{"formula": "Hf4H3 (hafnium hydride)", "sg": "R-3m", "xc": "r2SCAN meta-GGA", "conventional cell volume (hexagonal axes, 42 atoms) [Å³]": 576.7, "volume per atom [Å³]": 13.73}
{"formula": "MgZn4O5 (magnesium zinc oxide)", "sg": "R3m", "xc": "PET-OMAD-S+D3(BJ) (machine-learned potential)", "volume of the conventional unit cell (hexagonal axes) [Å³]": 348.1, "number of atoms in the cell": 30}
{"formula": "KSr2Cu2Cl2 (potassium strontium copper chloride)", "sg": "P-6m2", "xc": "r2SCAN meta-GGA", "conventional cell volume (Z = 1) [Å³]": 190.5}
{"formula": "Zr5HfP2As2", "sg": "Cm", "xc": "r2SCAN meta-GGA", "unit cell volume [Å³]": 402.4, "number of formula units Z": 2}
{"formula": "TaInS2 (tantalum indium sulfide)", "sg": "P-6m2", "xc": "PW91", "cell volume V [Å³]": 86.14, "number of formula units Z": 1}
{"formula": "BAl2PAs2", "sg": "Immm", "xc": "HSE06 hybrid DFT", "volume of the unit cell (Z = 2) [Å³]": 189.1}
{"formula": "MnIn2Se2S2", "sg": "C2", "xc": "r2SCAN+rVV10", "conventional cell volume (14 atoms) [Å³]": 365.1, "volume per atom [Å³]": 26.08}
{"formula": "ZrNbSi2Sb2", "sg": "P4mm", "xc": "HSE06 hybrid DFT", "cell volume V [Å³]": 113.8, "number of formula units Z": 1}
{"formula": "Cs2Sb (cesium antimonide)", "sg": "Pnma", "xc": "DFT (PBE)", "remark": "it relaxed far from the starting structure", "conventional cell volume [Å³]": 1231, "number of atoms in the cell": 24}
{"formula": "BaMnSnSb", "sg": "Cmcm", "xc": "DFT (PBEsol)", "unit cell volume (Z = 4) [Å³]": 438.4}
{"formula": "monoclinic calcium gallate", "xc": "r2SCAN meta-GGA", "unit-cell volume (Z = 8) [Å³]": 740.3, "volume per atom [Å³]": 13.22}
{"formula": "β-cristobalite-type germanium dioxide", "sg": "I-42d", "xc": "r2SCAN meta-GGA", "volume of the conventional unit cell [Å³]": 192.7, "number of atoms in the cell": 12}
{"formula": "intermetallic TaTiAl2", "sg": "I4/mmm", "xc": "PET-OMat-S (machine-learned potential)", "unit cell volume [Å³]": 131.3, "number of formula units Z": 2}
{"formula": "intermetallic Pd5Au2Ga", "sg": "I4/mmm", "xc": "r2SCAN meta-GGA", "unit cell volume (16 atoms) [Å³]": 246.4}
{"formula": "tungsten triselenide", "sg": "Cmcm", "xc": "PET-OMAD-S (machine-learned potential)", "unit-cell volume (Z = 4) [Å³]": 472.4}
{"formula": "NdNi2Ge2 (neodymium nickel germanide)", "sg": "I4/mmm", "xc": "r2SCAN meta-GGA", "cell volume [Å³]": 166.7, "number of formula units Z": 2}